Calculated properties

PtTe₂ (P3̄m1) by PBE+D3(BJ) -> cell volume V (Z = 1) 72.16 Å³
Ni₂CuAl (P4/mmm) by MS-B86bl -> cell volume (4 atoms) 45.06 Å³, volume per atom 11.27 Å³
Ba₃Zn₃N₄ (P1̄) by r2SCAN meta-GGA -> cell volume V 416.2 Å³, number of atoms in the cell 20
L12 FeNi₃ by DFT (PBEsol) -> unit cell volume 42.44 Å³, number of formula units Z 1
V₄InC₂P (P6̄m2) by r2SCAN meta-GGA -> unit cell volume (8 atoms) 96.96 Å³
ZrTaCl6 (Fm-3m) by SevenNet-0 (machine-learned potential) -> unit cell volume 968.5 Å³, number of atoms in the cell 32, volume per atom 30.27 Å³
Sc₃CH₃F₈ (Cm) by r2SCAN meta-GGA -> unit-cell volume 420.3 Å³, number of atoms in the cell 30, volume per atom 14.01 Å³
calcium titanate-type MgAl₂O₄ by r²SCAN+rVV10 -> volume of the unit cell 237.2 Å³, number of atoms in the cell 28
Zr₂MnNi₂ (Immm) by r2SCAN meta-GGA -> unit cell volume 162.0 Å³, number of atoms in the cell 10, volume per atom 16.20 Å³
MnCoNi₂ (Pmmm) by DFT (PBEsol) -> cell volume (Z = 1) 42.61 Å³
BeGa2Te4 (I-4) by BEEF-vdW -> unit cell volume (Z = 2) 418.9 Å³, volume per atom 29.92 Å³
CsTbHgSe₃ (Cmcm) by r²SCAN+rVV10 -> cell volume V 741.4 Å³, number of atoms in the cell 24
Pb₂SnIF₅ (Cm) by r2SCAN meta-GGA -> volume of the conventional unit cell (Z = 2) 362.3 Å³
PbAc₂I₂ (R3̄m) by r²SCAN+rVV10 -> cell volume (hexagonal axes, Z = 3) 664.8 Å³
Ba₂₄Zr₃TcO₃₁Cl (P4mm) by r2SCAN meta-GGA -> cell volume (Z = 1) 1253 Å³, volume per atom 20.88 Å³
Ge₃C (P4̄m2) by GFN1-xTB (tight binding) -> unit cell volume 144.4 Å³, number of formula units Z 2
Ga₂Al₂NAs₃ (Amm2) by PET-MAD-S 1.6+D3(BJ) (machine-learned potential) -> unit cell volume 306.3 Å³, number of atoms in the cell 16
LiInGe2O6 (C2/c) by r2SCAN meta-GGA -> unit cell volume (Z = 4) 484.0 Å³
Zn₂SSe (P3m1) by DFT-LDA -> volume of the conventional unit cell 79.68 Å³, number of formula units Z 1, volume per atom 19.92 Å³
VMoN (P4/nmm) by HISS -> unit cell volume (Z = 2) 64.43 Å³
GeTaO₄ (P2₁/m) by r2SCAN meta-GGA -> volume of the unit cell 298.8 Å³, number of formula units Z 4
ZrTaSiN (R3m) by DFT-LDA -> volume of the conventional unit cell (hexagonal axes, Z = 3) 169.3 Å³, volume per atom 14.11 Å³
ordered In₀.₅Ga₀.₅Sb (P3m1) by PBEsol+D3 -> cell volume V (4 atoms) 126.1 Å³, volume per atom 31.52 Å³
Ba2In2Te3 (I213) by r²SCAN+rVV10 -> unit cell volume (28 atoms) 1130 Å³
CuAlTeSe (I2₁2₁2₁) by r²SCAN+rVV10 -> unit cell volume 386.2 Å³, number of atoms in the cell 16
In2PAs (P3m1) by RPBE -> unit cell volume 117.2 Å³, number of formula units Z 1, volume per atom 29.30 Å³
PtBr₂I₂ (Cmmm) by rev-vdW-DF2 -> conventional cell volume 299.6 Å³, number of formula units Z 2
Sn₂GeSiO₈ (Pm) by SevenNet-l3i5 (machine-learned potential) -> volume of the conventional unit cell 127.8 Å³, number of formula units Z 1
Sc4SiGeTe2 (P2/m) by DFT (PBEsol) -> unit cell volume 178.0 Å³, number of formula units Z 1
Ba₂ZrHfO₆ (P4/mmm) by MACE-MPA-0 (machine-learned potential) -> conventional cell volume 151.5 Å³, number of formula units Z 1
CaCd₅P₄ (P3̄m1) by r2SCAN meta-GGA -> unit-cell volume 219.5 Å³, number of atoms in the cell 10, volume per atom 21.95 Å³
PbSnS3 (P4/mbm) by rSCAN -> unit cell volume (10 atoms) 236.5 Å³